Simulation summary

[r²SCAN with spin–orbit coupling] GaAlTe3 in Cc (remark: The undoped crystal's own electrons and holes change the coefficient by 10 μV/K or more up to 10¹⁸ per cm³ at 900 K, and the second set's often at heavier doping and lower temperature too. Those values hang on the gap, and on giving electrons and holes the same relaxation time. r2SCAN usually makes a gap too narrow. HSE06 gives these bands a gap of 1.23 eV): Seebeck coefficient S (undoped, DOS scattering, 600 K) = -505 μV K⁻¹, Seebeck coefficient S (undoped, DOS scattering, 900 K) = -391 μV K⁻¹
[HSE06] CdZn2Se3 in P3m1, lattice fixed to that of CdZn2S3: calculated electronic band gap = 2.05 eV
[r²SCAN+rVV10] trigonal La2O3(0001) on top of LaOF(101): work of separation = 1.82 J/m^2, minimum distance across the interface d_min = 2.31 Å, interface dipole (ID) = -0.724 eV
[r²SCAN with spin–orbit coupling] CsNa2Be6(BO3)5 in C2, CB electrons: Seebeck coefficient (1e+18 cm⁻³ doping, 600 K) = -512 μV K⁻¹, Seebeck coefficient (1e+19 cm⁻³ doping, 600 K) = -316 μV K⁻¹, Seebeck coefficient (1e+20 cm⁻³ doping, 600 K) = -137 μV K⁻¹
[r²SCAN] Ti3TaIn2N2(01-11) in P3m1: surface energy = 1.64 J/m^2
[r²SCAN+rVV10] Fr2FeTe2 in Ibam: energy above the hull (EAH) = 45 meV atom⁻¹, theoretical density = 5.86 g/cc, formation energy with SOC = -0.807 eV atom⁻¹
[HSE06] TlAgMoO5 in C2/c: calculated lowest direct bandgap = 2.49 eV, calculated Eg^SOC = 2.35 eV, calculated SOC-corrected minimum direct gap = 2.47 eV
[r²SCAN] Ba(BF4)3 in P63/m, (11-20) surface, ending in F over 2 F, half a plane of B, F, 2 F, BF2 and BF (remark: The work function lies outside the usual range, so it may be wrong): work function Φ = 10.04 eV
[r²SCAN] La6CoPdPt2 in R3: number of interstitial electrons per formula unit = 0.05
[r²SCAN shifted to the HSE06 gap] SrCuVO4(OH) in P212121: RI (long-wavelength limit) = 1.90, high-frequency dielectric constant = 3.63, refractive index n (λ = 589 nm) = 1.94, zero-frequency electronic birefringence Δn(0) = 0.056, 589 nm birefringence = 0.063, Vd = 33
[r²SCAN+U] Rb2Mn(SO4)F3 in P21/c: n(Rb 4p) per atom summed over filled states = 6.0, barycentre of the filled part of the Rb 4p band referenced to the valence band edge Ev = -8.78 eV, n(Mn 3d) per atom summed over filled states = 4.8, barycentre of the filled part of the Mn 3d band referenced to the valence band edge Ev = -3.66 eV, n(S 3p) per atom summed over filled states = 1.2, barycentre of the filled part of the S 3p band referenced to the valence band edge Ev = -6.47 eV
[r²SCAN] La2CdRhO6 in P21/c: electron density-of-states effective mass = 7.7 mₑ, electron effective density of states (Nc) at 300 K = 5.3e+20 per cm³, energy separation to the next conduction band of the same spin = 0.00 eV, energy of the opposite-spin conduction band minimum above the CBM = 1.67 eV, effective mass of holes = 3.2 mₑ, m*_DOS,h = 1.9 mₑ